Simulation summary

PET-MAD-S 1.6 (machine-learned potential) run on NaLiTiF6 [P312] finished: unit cell volume (Z = 1) = 102.2 Å³
PBE run on BaLaCd10 [Pmmm] finished: cell volume V (Z = 1) = 303.2 Å³
PBE0 run on CaZnC₂O₆ [#118] finished: volume of the unit cell (Z = 2) = 244.8 Å³
LDA run on IrSi [P4/nmm] finished: conventional cell volume (4 atoms) = 53.94 Å³
r²SCAN run on Bi₂YLa [#166] finished: cell volume V (hexagonal axes, 12 atoms) = 410.6 Å³
SevenNet-l3i5 (machine-learned potential) run on HgInBr [F-43m] finished: volume of the unit cell = 477.8 Å³, number of atoms in the cell = 12, volume per atom = 39.82 Å³
MACE-MPA-0 (machine-learned potential) run on SrGe₃Te₄ [#6] finished: unit-cell volume = 245.4 Å³, number of atoms in the cell = 8, volume per atom = 30.68 Å³
optB88-vdW run on PtNiGe2 [Pmc21] finished: conventional cell volume = 123.1 Å³, number of formula units Z = 2